Formula	Space group	System	Method	Lowest optical phonon at the zone centre (negative if imaginary) [cm⁻¹]
CdSbP	P3m1	-	r2SCAN+rVV10	93.45
Mg-Rh-In compound MgRh2In	Fm-3m	-	DFT-r2SCAN	169.0
Zn-Co-Ga compound ZnCo2Ga	Fm-3m	-	DFT-r2SCAN	223.3
silver copper aluminum selenide AgCuAl2Se4	I-4	-	vdW-DF2	39.78
Mg-Zr-Ni compound MgZrNi2	Fm-3m	+2.25% shear strain between [001] and [110]	DFT-HSE06	96.32
ordered AlAs0.8Sb0.2	Imm2	-	PET-OMAD-S (machine-learned potential)	61.37
orthorhombic plumbous oxide	-	-	rVV10	55.81
ordered Ga0.5In0.5As0.5Sb0.5	P3m1	-	PET-OMat-S (machine-learned potential)	25.19